Calculations on PbHg2S2O6F8 in P-3 with HSE06+D3 yield a volume of 15.4 Å3/atom.